First-principles data

crystal; symmetry; method; magnitude of the spin contribution to the vanadium magnetic moment in the presence of SOC [Bohr magnetons]
monoclinic intermetallic Ta2VPd8; No. 12; r2SCAN; 1.97